r2SCAN run on Mg8Cu in No. 139 finished: mean Bader charge (Mg) = 0.37 e, mean Bader charge (Cu) = -2.86 e